{"compound": "AlCo2NiPtSi", "space_group": "I212121", "method": "PBEsol", "E_f [eV atom⁻¹]": -0.2}
{"compound": "Ag5Hf", "space_group": "P4/mmm", "method": "optB88-vdW", "remark": "without LO-TO splitting", "top zone-centre optical mode [cm^-1]": 156}
{"compound": "Pd8ZnIn2", "space_group": "C2/m", "method": "r2SCAN", "5p-projected electron count per In site in the occupied bands": 2.0, "barycentre of the filled part of the In 5p band referenced to the Fermi energy [eV]": -3.77}
{"compound": "BeS", "space_group": "P-3m1", "method": "rVV10", "wavenumber of the lowest-lying optical phonon at the Brillouin zone centre (negative if imaginary) [cm^-1]": 159.4}
{"compound": "ScTiCoPd4Pt", "space_group": "P4/mmm", "system": "double counting: fixed, bands: r2scan, kelvin: 600", "method": "r²SCAN+DMFT at 600 K with a fixed double counting, paramagnetic", "theoretical paramagnetic-phase band gap from dynamical mean-field theory [eV]": 0.0, "largest long-time local moment (z component, paramagnetic DMFT) [μ_B]": 0.85}
{"compound": "Ti2GaGe3", "space_group": "Pmma", "system": "(110) surface", "method": "r2SCAN", "specific surface energy [J/m²]": 1.4}
{"compound": "Ge6Ta2Zr", "space_group": "C222", "method": "r²SCAN+rVV10", "E_f [eV atom⁻¹]": -0.3}
{"compound": "Fr2NaBiI6", "space_group": "Fm-3m", "method": "r²SCAN+rVV10", "valence-band separation E_v1 − E_v2 [eV]": 0.00}
{"compound": "Ge3SiTi2", "space_group": "Pmma", "system": "evaluated at temperature T = 300 K", "method": "r2SCAN", "median group velocity of heat-carrying phonons along the direction of highest thermal conductivity [km/s]": 2.4, "median lifetime of phonons carrying heat along the best-conducting direction [ps]": 8.9}
{"compound": "bilayer NiGa2S4", "method": "r²SCAN+rVV10", "remark": "this method failed a lab check: work of separation", "interfacial work of separation [J/m²]": 0.264}
{"compound": "AgCaIn2", "space_group": "Cmcm", "method": "PBEsol", "DOS within ~0.4 eV of E_F [states/eV per atom]": 0.341, "G_VRH [GPa]": 32.63, "Young's modulus (Voigt–Reuss–Hill average) [GPa]": 82.26, "largest normal-mode wavenumber at the simulation cell's Brillouin-zone center [cm^-1]": 176.9, "Voigt-Reuss-Hill Poisson ratio ν_VRH": 0.261, "polycrystalline longitudinal sound velocity [km/s]": 3.876}
{"compound": "Ir2Zn6Ga", "space_group": "C2/m", "method": "r2SCAN", "imaginary dielectric function ε_2 (interband only) at 3 eV": 16, "imaginary dielectric function ε_2 (interband only) at 5 eV": 11}
{"compound": "YInSSe", "space_group": "R3m", "method": "MACE-MPA-0 (machine-learned potential)", "E_f [eV atom⁻¹]": -1.4}
{"compound": "GeLaMg", "space_group": "P4/nmm", "method": "r2SCAN", "remark": "metallic, and in good metals electrons carry most of the heat", "K/G": 1.41, "longitudinal sound velocity [km/s]": 4.71, "v_t [km/s]": 2.84, "mean sound velocity v_m [km/s]": 3.14, "T_Debye [K]": 321, "κ_ph,min [W/m·K]": 0.68}
{"compound": "CdCu2GeS3Te", "space_group": "Cm", "system": "magnesium incorporated on the copper sublattice (Mg(Cu)), in the growth limit that most favours this defect", "method": "r²SCAN with HSE06 band edges", "E_form (E_F at midgap) [eV]": 0.74}
{"compound": "Se4SnZr", "space_group": "P2/m", "system": "free-standing 2D crystal, 2-layer", "method": "r²SCAN+D3(BJ)", "energy of cleavage [J/m²]": 0.3}
{"compound": "InMg2N4P", "space_group": "Pmn21", "method": "r2SCAN", "wavenumber of the lowest-lying optical phonon at the Brillouin zone centre (negative if imaginary) [cm^-1]": 111.6, "one-third of the trace of the high-frequency dielectric tensor": 4.693, "long-wavelength index of refraction (isotropic average)": 2.166}
{"compound": "hexagonal GaN(11-20) covered by rhombohedral CaCN2(01-12)", "method": "r²SCAN+rVV10", "separation work [J/m²]": 0.830, "minimum interfacial distance [Å]": 2.04, "potential step due to the interface dipole [eV]": -0.852}
{"compound": "Ga5In", "space_group": "Immm", "method": "r2SCAN", "5s-projected electron count per In site in the occupied bands": 1.4, "barycentre of the filled part of the In 5s band referenced to the Fermi energy [eV]": -3.99, "5p-projected electron count per In site in the occupied bands": 1.3, "barycentre of the filled part of the In 5p band referenced to the Fermi energy [eV]": -3.70, "4s-projected electron count per Ga site in the occupied bands": 1.1, "barycentre of the filled part of the Ga 4s band referenced to the Fermi energy [eV]": -5.84}
{"compound": "Hf4Se8Sr", "space_group": "R-3m", "method": "r²SCAN+rVV10", "V_zz at the Sr nucleus [×10²¹ V/m²]": -2.78, "strontium electric field gradient (EFG) asymmetry parameter": 0.00, "modulus of the strontium nuclear quadrupole coupling e²Qq/h [MHz]": 20.5, "max. NQR freq. (Sr) [MHz]": 3.42}
{"compound": "C9H17CoN6", "space_group": "P-1", "method": "r²SCAN+rVV10 shifted to the HSE06 gap", "refractive index extrapolated to infinite wavelength": 1.64, "high-frequency dielectric constant": 2.69, "589 nm refractive index": 1.66, "Δn(λ → ∞)": 0.093, "birefringence at a wavelength of 589 nm": 0.096, "V_d": 52}
{"compound": "B2C3Th2", "space_group": "Pnnm", "method": "r2SCAN", "V_zz at the Th nucleus [×10²¹ V/m²]": -12.6, "thorium electric field gradient (EFG) asymmetry parameter": 0.05, "modulus of the thorium nuclear quadrupole coupling e²Qq/h [MHz]": 949, "max. NQR freq. (Th) [MHz]": 285, "V_zz at the B nucleus [×10²¹ V/m²]": 1.71, "boron electric field gradient (EFG) asymmetry parameter": 0.97}
{"compound": "LiLa2TaO6", "space_group": "P21/c", "system": "holes", "method": "r²SCAN+SOC", "thermopower S with 1e+18 carriers/cm³ at 900 K [uV/K]": 870, "thermopower S with 1e+19 carriers/cm³ at 900 K [uV/K]": 672, "thermopower S with 1e+20 carriers/cm³ at 900 K [uV/K]": 473, "thermopower S with 1e+21 carriers/cm³ at 900 K [uV/K]": 275}
{"compound": "Ni2SiZr2", "space_group": "C2/c", "method": "r2SCAN", "real dielectric function ε_1(633 nm)": -3.2, "imaginary part of the dielectric constant at a wavelength of 633 nm": 17}